[DFT (r2SCAN)] CaTi8O6 (P2/m): density = 4.47 g/cm3, energy relative to competing phases = 50 meV atom⁻¹, crystal binding energy relative to isolated atoms = 6.09 eV/atom, Fermi-level density of states = 0.25 per eV per atom
[DFT (r2SCAN)] Rb8Ta6O19 (I4/m, no. 87): density = 5.38 g/cm3, energy relative to competing phases = -11 meV atom⁻¹, crystal binding energy relative to isolated atoms = 6.02 eV/atom
[r2SCAN+rVV10] amorphous lanthanum aluminum hafnium oxide (La0.56Al0.3Hf0.14O1.57) (remark: a learned potential made the glass): density = 5.996 g/cm3, Young's modulus (Y) = 92.385 GPa, mean number of nearest neighbours around a cation = 5.953, average bond distance = 2.280 Å, ΔEf = -3.600 eV/atom
[r2SCAN+rVV10] AgCuZnSnTe4 (I-4, no. 82): density = 6.02 g/cm3, crystal binding energy relative to isolated atoms = 3.05 eV/atom
[DFT (r2SCAN)] WC-type VN: density = 6.36 g/cm3, energy relative to competing phases = -188 meV atom⁻¹, crystal binding energy relative to isolated atoms = 6.09 eV/atom, Fermi-level density of states = 0.10 per eV per atom; vs expt.: VN (NaCl type, Fm-3m): density = 6.102 g/cm³ (X-ray density); VN (rock-salt, Fm-3m): cohesive energy = 6.25 eV per atom
[r2SCAN+U+rVV10] CdMnGeO4 (Pnma, no. 62): density = 5.65 g/cm3, energy relative to competing phases = 10 meV atom⁻¹
[DFT (r2SCAN)] Ca2MgWO6 (I4/m, no. 87): density = 5.51 g/cm3
[DFT (r2SCAN)] Mg3ZrPt4 (P4/mmm, no. 123): density = 12.2 g/cm3